Computed values

Compound	Space group	Case	Functional	Remark	Energy of substitution [eV]
ZnNiRhHf	No. 119	Mo_Hf, substitution level 1/8	rVV10	doubtful: it includes the strain energy of another functional's geometry	2.02
chalcopyrite cadmium tin diarsenide	-	Rh_Cd, substitution level 1/8	HSE06	doubtful: it includes the strain energy of another functional's geometry	0.93